hexagonal perovskite RbNiCl3 by optB88-vdW (remark: not the ground state) → unit-cell volume 241.6 Å³, number of formula units Z 2, volume per atom 24.16 Å³
MnFe in P-6m2, #187 by SCAN → unit cell volume (2 atoms) 20.22 Å³
Sr2ZnIn3 in Cm, #8 by DFT-r2SCAN → unit-cell volume (Z = 2) 337.6 Å³
TiPt2Se3Te3 in P3m1, #156 by rev-vdW-DF2 → cell volume V (9 atoms) 219.1 Å³, volume per atom 24.35 Å³
HfInC2 in P2/m, #10 by DFT-PBEsol → unit cell volume (Z = 3) 155.9 Å³
SnP3 in R-3m, #166 by DFT-r2SCAN → unit-cell volume (hexagonal axes) 510.2 Å³, number of atoms in the cell 24
Pd3Ag2Pb in Cmmm, #65 by DFT-PBEsol → cell volume V 198.9 Å³, number of formula units Z 2
YLa2Ga3 in P4/mmm, #123 by DFT-HSE06 → volume of the unit cell 152.4 Å³, number of formula units Z 1, volume per atom 25.41 Å³
Rb5As2I2 in Cmce, #64 by r2SCAN+rVV10 → unit-cell volume (36 atoms) 1471 Å³
FeZnO2 in P4mm by DFT (LDA) (remark: doubtful) → unit cell volume (Z = 1) 37.91 Å³
BaAuP in P63/mmc, #194 by DFT-PBEsol → unit cell volume 148.7 Å³, number of atoms in the cell 6
Ga3NAsSb in Cm by DFT-r2SCAN → conventional cell volume (12 atoms) 239.6 Å³
AlB2-type MgB2 in P6/mmm by HISS → unit-cell volume (3 atoms) 28.38 Å³
SrZnAs in C2/m by r2SCAN+SOC → conventional cell volume (Z = 4) 303.8 Å³
Ta2VSi6 in C222, #21 by PET-MAD-S 1.6 (machine-learned potential) → volume of the unit cell (Z = 2) 246.0 Å³, volume per atom 13.67 Å³
Heusler MnCo2Si in Fm-3m by TM → unit cell volume (Z = 4) 172.9 Å³